r2SCAN+rVV10 gives BaEuH2I2 [P4mm] a field gradient Vzz (Ba) of 4.36 ×10²¹ V/m², a field gradient's asymmetry (Ba) of 0.00, a quadrupole coupling size (Ba) of 24.9 MHz, a highest NQR line (Ba) of 12.4 MHz, a field gradient Vzz (Eu) of 7.60 ×10²¹ V/m² and a field gradient's asymmetry (Eu) of 0.00. r2SCAN+rVV10 gives SrPtBi [I41md] a field gradient Vzz (Sr) of 1.29 ×10²¹ V/m², a field gradient's asymmetry (Sr) of 0.95, a quadrupole coupling size (Sr) of 9.53 MHz, a highest NQR line (Sr) of 1.47 MHz, a field gradient Vzz (Bi) of -8.35 ×10²¹ V/m² and a field gradient's asymmetry (Bi) of 0.44.